{"formula": "CoFe2Ni", "sg": "P4/mmm, tetragonal", "xc": "r2SCAN meta-GGA", "density [g/cc]": 8.31, "formation energy ΔE_cp relative to the most competing phases [meV atom⁻¹]": 75, "E_coh [eV atom⁻¹]": 4.77, "density of states at the Fermi level [per eV per atom]": 1.07}
{"formula": "lanthanum copper oxytelluride", "sg": "P4/nmm, tetragonal", "xc": "r2SCAN meta-GGA", "density [g/cc]": 7.02}
{"formula": "BiS3Sb", "sg": "R3m, rhombohedral", "xc": "r²SCAN+rVV10", "density [g/cc]": 5.61, "formation energy ΔE_cp relative to the most competing phases [meV atom⁻¹]": 60, "E_coh [eV atom⁻¹]": 3.24}
{"formula": "CuAlxFe1−xS2 (x = 0.25)", "sg": "I-42d, tetragonal", "case": "random alloy", "xc": "r2SCAN meta-GGA", "density [g/cc]": 4.03, "volume in excess of the Vegard's law prediction [%]": 0.3}
{"formula": "FeBe2Al4", "sg": "Cmmm", "xc": "r2SCAN meta-GGA", "density [g/cc]": 3.38, "E_coh [eV atom⁻¹]": 3.89, "density of states at the Fermi level [per eV per atom]": 0.172}
{"formula": "a-Si–La–Al–O–N (28.9 at.% Si, 8.7 at.% La, 3.7 at.% Al, 23.5 at.% O and 35.2 at.% N)", "xc": "r²SCAN+rVV10", "remark": "a learned potential made the glass", "density [g/cc]": 3.869, "modulus of elasticity [GPa]": 134.672, "cation coordination number (mean)": 4.565, "average distance between bonded atoms [Å]": 1.991, "energy of formation [eV atom⁻¹]": -1.986}
{"formula": "Bi2In2Sn3", "sg": "Pnnm, orthorhombic", "xc": "r²SCAN+rVV10", "density [g/cc]": 8.33, "formation energy ΔE_cp relative to the most competing phases [meV atom⁻¹]": 138, "E_coh [eV atom⁻¹]": 2.85, "density of states at the Fermi level [per eV per atom]": 0.44}
{"formula": "Ag3Pd6Te", "sg": "P21/m, monoclinic", "xc": "r2SCAN meta-GGA", "density [g/cc]": 11.02, "formation energy ΔE_cp relative to the most competing phases [meV atom⁻¹]": 8, "E_coh [eV atom⁻¹]": 3.70, "density of states at the Fermi level [per eV per atom]": 0.40}
{"formula": "FeSiB metallic glass (atomic ratio Fe:Si:B = 70:13:17)", "xc": "r2SCAN meta-GGA", "remark": "a learned potential made the glass", "density [g/cc]": 6.91}
{"formula": "RhTa", "sg": "P4/nmm, tetragonal", "xc": "r2SCAN meta-GGA", "density [g/cc]": 14.71, "mean nearest-neighbour (NN) spacing [Å]": 2.614, "lattice constant a [Å]": 3.260, "c-axis lattice parameter [Å]": 6.032, "mean distance between the rhodium site and the 14 closest atoms [Å]": 2.933}
{"formula": "zirconium trisulphide", "sg": "Cmcm, orthorhombic", "xc": "r²SCAN+rVV10", "remark": "elastically unstable", "density [g/cc]": 3.65, "lab value": "ZrS3 (monoclinic, P21/m): density 3.66 g/cm³ (298 K)"}
{"formula": "HgO6SbTe", "sg": "P312, trigonal", "xc": "r²SCAN+rVV10", "density [g/cc]": 7.31, "formation energy ΔE_cp relative to the most competing phases [meV atom⁻¹]": 129, "E_coh [eV atom⁻¹]": 3.62, "density of states at the Fermi level [per eV per atom]": 0.17}
{"formula": "Co8Ga4GeSc18Si", "sg": "P4/mmm, tetragonal", "xc": "r2SCAN meta-GGA", "density [g/cc]": 4.83, "formation energy ΔE_cp relative to the most competing phases [meV atom⁻¹]": 69, "E_coh [eV atom⁻¹]": 4.50, "density of states at the Fermi level [per eV per atom]": 0.45}
{"formula": "Bi3O7Sb", "sg": "P-1, triclinic", "xc": "r2SCAN meta-GGA", "density [g/cc]": 8.65, "formation energy ΔE_cp relative to the most competing phases [meV atom⁻¹]": -13, "E_coh [eV atom⁻¹]": 4.09}
{"formula": "Fe2H12Li2LuY", "sg": "I-42d, tetragonal", "xc": "GGA-PBEsol", "density [g/cc]": 4.86}
{"formula": "B2IrNiSr", "sg": "I-4m2, tetragonal", "xc": "r2SCAN meta-GGA", "density [g/cc]": 8.017, "mean nearest-neighbour (NN) spacing [Å]": 2.289, "lattice constant a [Å]": 3.686, "c-axis lattice parameter [Å]": 10.98, "mean distance between the nickel site and the 4 closest atoms [Å]": 2.069}